Simulation summary

At the r2SCAN level, SrY3Al8 in P3m1, no. 156 shows a mean Bader basin volume (Sr) of 18.2 Å³, a mean Bader basin volume (Y) of 17.5 Å³ and a mean Bader basin volume (Al) of 22.6 Å³. According to r2SCAN+rVV10, SrInSnBi in Pmmm, no. 47 has a mean Bader basin volume (Sr) of 19.3 Å³, a mean Bader basin volume (In) of 29.0 Å³, a mean Bader basin volume (Sn) of 32.7 Å³ and a mean Bader basin volume (Bi) of 36.2 Å³. At the r2SCAN level, Mg4MnTa3N8 in R-3m, no. 166 shows a mean Bader basin volume (Mg) of 4.7 Å³, a mean Bader basin volume (Mn) of 8.7 Å³, a mean Bader basin volume (Ta) of 9.9 Å³ and a mean Bader basin volume (N) of 13.7 Å³. According to r2SCAN, SrPdIn4 in Cmcm, no. 63 has a mean Bader basin volume (Sr) of 19.9 Å³, a mean Bader basin volume (Pd) of 22.9 Å³ and a mean Bader basin volume (In) of 26.3 Å³. At the r2SCAN level, HfTiGe2O8 in I-4m2 shows a mean Bader basin volume (Hf) of 9.4 Å³, a mean Bader basin volume (Ti) of 7.1 Å³, a mean Bader basin volume (Ge) of 7.8 Å³ and a mean Bader basin volume (O) of 12.6 Å³. According to r2SCAN, Y12Ni5Ga in Immm has a mean Bader basin volume (Y) of 21.5 Å³, a mean Bader basin volume (Ni) of 27.7 Å³ and a mean Bader basin volume (Ga) of 42.0 Å³. At the r2SCAN level, Hf2Pd3CuAl2 in P3m1, no. 156 shows a mean Bader basin volume (Hf) of 14.0 Å³, a mean Bader basin volume (Pd) of 23.0 Å³, a mean Bader basin volume (Cu) of 17.1 Å³ and a mean Bader basin volume (Al) of 8.6 Å³. According to r2SCAN+rVV10, orthorhombic Cs2CdI4 in Pnma has a mean Bader basin volume (Cs) of 42.0 Å³, a mean Bader basin volume (Cd) of 22.5 Å³ and a mean Bader basin volume (I) of 56.3 Å³. At the r2SCAN+U level, CaFe2AmO6 in P2_1, no. 4 shows a mean Bader basin volume (Ca) of 11.4 Å³, a mean Bader basin volume (Fe) of 7.5 Å³, a mean Bader basin volume (Am) of 15.2 Å³ and a mean Bader basin volume (O) of 12.3 Å³. According to r2SCAN, RhPd2Zn3Ga3 in P-62m has a mean Bader basin volume (Rh) of 17.8 Å³, a mean Bader basin volume (Pd) of 18.0 Å³, a mean Bader basin volume (Zn) of 12.6 Å³ and a mean Bader basin volume (Ga) of 13.5 Å³. At the r2SCAN level, Sc3Te in P4/mmm, no. 123 shows a mean Bader basin volume (Sc) of 17.3 Å³ and a mean Bader basin volume (Te) of 35.4 Å³. According to r2SCAN, AgAu12Al6 in R-3 has a mean Bader basin volume (Ag) of 16.7 Å³, a mean Bader basin volume (Au) of 22.4 Å³ and a mean Bader basin volume (Al) of 7.2 Å³. At the r2SCAN+rVV10 level, VSe2 in R-3m, no. 166 shows a mean Bader basin volume (V) of 9.7 Å³ and a mean Bader basin volume (Se) of 26.6 Å³. According to r2SCAN, Sc3PtAl3Si2 in P-62m, no. 189 has a mean Bader basin volume (Sc) of 11.4 Å³, a mean Bader basin volume (Pt) of 35.5 Å³, a mean Bader basin volume (Al) of 8.4 Å³ and a mean Bader basin volume (Si) of 29.5 Å³. At the r2SCAN level, CoPd2Al8 in C2/m shows a mean Bader basin volume (Co) of 30.4 Å³, a mean Bader basin volume (Pd) of 28.2 Å³ and a mean Bader basin volume (Al) of 10.0 Å³. According to r2SCAN, RbSr2AtO6 in R-3, no. 148 has a mean Bader basin volume (Rb) of 24.9 Å³, a mean Bader basin volume (Sr) of 18.9 Å³, a mean Bader basin volume (At) of 11.2 Å³ and a mean Bader basin volume (O) of 17.2 Å³. According to r2SCAN, K2CuRhCl6 in Fm-3m, no. 225 has a mean Bader basin volume (K) of 21.0 Å³, a mean Bader basin volume (Cu) of 11.0 Å³, a mean Bader basin volume (Rh) of 13.7 Å³ and a mean Bader basin volume (Cl) of 26.6 Å³. At the r2SCAN level, Rb3AuGe4 in Pmmn shows a mean Bader basin volume (Rb) of 31.7 Å³, a mean Bader basin volume (Au) of 31.4 Å³ and a mean Bader basin volume (Ge) of 35.0 Å³. According to r2SCAN+rVV10, Cs3GaTe4 in Imm2, no. 44 has a mean Bader basin volume (Cs) of 42.2 Å³, a mean Bader basin volume (Ga) of 17.3 Å³ and a mean Bader basin volume (Te) of 53.7 Å³. According to r2SCAN, Co6Ni5Ir in Cmmm, no. 65 has a mean Bader basin volume (Co) of 10.4 Å³, a mean Bader basin volume (Ni) of 10.8 Å³ and a mean Bader basin volume (Ir) of 16.2 Å³. At the r2SCAN+rVV10 level, K3Ho3ZrS8 in R-3m, no. 166 shows a mean Bader basin volume (K) of 21.1 Å³, a mean Bader basin volume (Ho) of 15.1 Å³, a mean Bader basin volume (Zr) of 12.6 Å³ and a mean Bader basin volume (S) of 32.6 Å³. According to r2SCAN, Mg3(OH)2F4 in Pnnm, no. 58 has a mean Bader basin volume (Mg) of 4.5 Å³, a mean Bader basin volume (O) of 15.0 Å³, a mean Bader basin volume (H) of 1.9 Å³ and a mean Bader basin volume (F) of 14.2 Å³. According to r2SCAN, Sc2ZrF11 in Ibam, no. 72 has a mean Bader basin volume (Sc) of 8.1 Å³, a mean Bader basin volume (Zr) of 9.3 Å³ and a mean Bader basin volume (F) of 13.8 Å³. At the r2SCAN level, Rb2LiNd(BO3)2 in Pbcm, no. 57 shows a mean Bader basin volume (Rb) of 25.0 Å³, a mean Bader basin volume (Li) of 2.9 Å³, a mean Bader basin volume (Nd) of 16.4 Å³, a mean Bader basin volume (B) of 1.6 Å³ and a mean Bader basin volume (O) of 17.0 Å³. According to r2SCAN+U, rutile VO2 in P4_2/mnm, no. 136 has a mean Bader basin volume (V) of 6.9 Å³ and a mean Bader basin volume (O) of 11.4 Å³. According to r2SCAN, Ba8CaB6N12 in Pm-3m, no. 221 has a mean Bader basin volume (Ba) of 25.3 Å³, a mean Bader basin volume (Ca) of 12.8 Å³, a mean Bader basin volume (B) of 4.0 Å³ and a mean Bader basin volume (N) of 21.4 Å³.